r2SCAN gives a Pd8Y(301) slab in I4/mmm, no. 139 (remark: on (301), next to Pd) an Ea(H2S* dissociation, r2SCAN) of 0.09 eV and a transition-state (TS) energy for H2S splitting at the r2SCAN level of -0.696 eV.

HSE06 predicts that C8H12CdCl2N6O6 in P-1, no. 2 has a calculated lowest direct bandgap of 4.05 eV and a calculated band gap including spin-orbit coupling of 4.01 eV.

B3PW91 gives As5Ga5InP in Pm, no. 6 a calculated largest eigenvalue gap in the neighborhood of the Fermi level of 1.545 eV and a calculated gap between the highest occupied and lowest unoccupied levels of 1.545 eV.

r2SCAN gives Mg2PtSi in P63/mmc, no. 194 a Mg phonon band center of 244 cm^-1, a Pt phonon band center of 102 cm^-1 and a Si phonon band center of 274 cm^-1.

PET-OMat-S (machine-learned potential) gives AuAlS2 in C2/c (+1.5% biaxial strain in the (001) plane, other dimensions held) an E_strain of 5.356 meV atom⁻¹ and a mean in-plane normal stress in the tension-positive convention of 2.826 GPa.

HSE06 predicts that CrS4Sb in C2/m, no. 12 has a calculated lowest direct bandgap of 1.45 eV and a calculated band gap including spin-orbit coupling of 0.87 eV.

r2SCAN+U predicts that Mn2O3 in Pbca has a convex hull distance ΔE_hull of 0.0 meV atom⁻¹ and a volumetric mass density of 4.94 g cm⁻³. Experiment gives it a density of 4.89 g/cm³ (α, 298 K).

r2SCAN+rVV10 predicts that ordered Rb1.5Li1.5As in R-3m, no. 166 has a conduction-band effective mass parallel to the ab plane of 0.22 m_0 and an electron effective mass along c of 0.23 m_0.

r2SCAN gives Al on Zr's site next to Sc on Zr's site in monoclinic ZrO2 in P21/c (remark: the host may rearrange around Al_Zr–Sc_Zr(0)) a transition level (0/-2) above Ev of 0.54 eV.

r2SCAN predicts that Ca3ScAl8 in P3m1 has a real part of the dielectric function at 633 nm of -0.79 and an imaginary dielectric function ε2(633 nm) of 20.

r2SCAN shifted to the HSE06 gap predicts that BrF8H2Sr in P-1, no. 2 has a refractive index n (λ → ∞) of 1.66, an optical permittivity ε_opt of 2.75, a n at 589 nm of 1.80, an optical anisotropy Δn in the long-wavelength limit of 0.151, a birefringence at a wavelength of 589 nm of 0.226 and an optical absorption edge at 1 μm⁻¹ (direct transitions only) of 2.26 eV.

r2SCAN predicts that Ba3Mg4Y in P4/mmm, no. 123 has a L* (CIELAB colour) of 75, a colour parameter a* of 1, a CIELAB b* of -4 and a chroma C* of 4.